Computed values

cubic gallium aluminum phosphide (Ga3AlP4) (space group P-43m) was studied in r2SCAN meta-GGA, where its hole effective mass in the Fröhlich model equals 0.53 m₀ and its Fröhlich-model mass m* of conduction electrons equals 0.38 m₀.

monoclinic beryllium phosphide (BeP2) (space group C2/c) was studied in r2SCAN meta-GGA, where its hole effective mass in the Fröhlich model equals 0.45 m₀ and its Fröhlich-model mass m* of conduction electrons equals 0.50 m₀.